First-principles data

perturbation theory (r2SCAN) predicts that BaSiAs₂ [I4̄2d] (temperature: 600, bands: hse06, carriers: holes, doping: 19) has an electronic permittivity, as AMSET was given it of 10.0.